DFT results

According to PBEsol, a CrTh2N3(110) slab in Immm has a surface energy per unit area of 1.71 J/m2.